Compound	Space group	Theory	Result
W5Ti3	Pm	MACE-MPA-0 (machine-learned potential)	cell volume V (Z = 1) 129.3 Å³; volume per atom 16.16 Å³
LaHfP2	R-3m	MS2	volume of the unit cell (hexagonal axes) 260.2 Å³; number of formula units Z 3; volume per atom 21.68 Å³